According to SevenNet-0 (machine-learned potential), Cs₂KCdF₆ (space group C2/m, no. 12) has a lowest optical phonon frequency at Γ (imaginary shown as negative) of -30.13 1/cm.

At the MACE-MPA-0 (machine-learned potential) level, YAuSSe (space group Cmm2, no. 35) shows a lowest optical phonon frequency at Γ (imaginary shown as negative) of 32.59 1/cm.

At the DFT (PBEsol) level, TaRh2B4 (space group Immm) shows a lowest optical phonon frequency at Γ (imaginary shown as negative) of 116.4 1/cm.

According to hybrid DFT (HSE06), LaAlSi (space group P6̄m2, no. 187) has a lowest optical phonon frequency at Γ (imaginary shown as negative) of 89.99 1/cm.

At the DFT (PBEsol) level, Ti₂Ni (space group I4/mmm, no. 139) shows a lowest optical phonon frequency at Γ (imaginary shown as negative) of 179.9 1/cm.

At the DFT (PBEsol) level, Li₂Nb₂Se₃S (space group P3m1, no. 156) (under uniaxial strain of +3% in the [112̄0] direction) shows a lowest optical phonon frequency at Γ (imaginary shown as negative) of 48.03 1/cm.

At the PET-OMAD-S (machine-learned potential) level, NbNi2 (space group P6/mmm) (at 12 GPa) shows a lowest optical phonon frequency at Γ (imaginary shown as negative) of 115.0 1/cm.

At the DFT (r2SCAN) level, Sr2Cd3O5 (space group Immm) (on the lattice of Sr2Zn3O5) shows a lowest optical phonon frequency at Γ (imaginary shown as negative) of -289.5 1/cm.

According to DFT (PBEsol), Ti₃Mo₂Cu (space group P4/mmm, no. 123) has a lowest optical phonon frequency at Γ (imaginary shown as negative) of 73.09 1/cm, a 300 K lattice-scattering resistivity in the basal plane of 30.12 μΩ cm, a phonon-limited electrical resistivity ρc at 300 K of 56.28 μΩ cm, an e-ph coupling constant of 0.891 and an electron mean free path (EMFP) at 300 K of 2.511 nm.

According to DFT (PBEsol), ZnVGe (space group P4/nmm, no. 129) has a lowest optical phonon frequency at Γ (imaginary shown as negative) of 94.57 1/cm, a 300 K lattice-scattering resistivity in the basal plane of 25.43 μΩ cm, a phonon-limited electrical resistivity ρc at 300 K of 88.56 μΩ cm, an e-ph coupling constant of 0.421 and an electron mean free path (EMFP) at 300 K of 4.452 nm.

At the DFT (r2SCAN) level, AgSn2 (space group R-3m) shows a lowest optical phonon frequency at Γ (imaginary shown as negative) of 81.94 1/cm.

At the MACE-MPA-0 (machine-learned potential) level, AgCu₂ (space group Cmcm, no. 63) shows a lowest optical phonon frequency at Γ (imaginary shown as negative) of 73.96 1/cm.